Calculated properties

When Sb4Te2Se [R-3m] (temperature: 300) is calculated with scattering in proportion to the density of states in r2SCAN with spin-orbit coupling, the thermopower of the undoped material at 300 K with DOS-proportional scattering is 167 μV/K.